First-principles data

When KBC7 in No. 6 is calculated with r2SCAN, the magnetic moment is 0.00 μB per formula unit.
When TbLa2S4 in No. 122 is calculated with r2SCAN (remark: 4f moments left out), the magnetic moment is 0.00 μB per formula unit.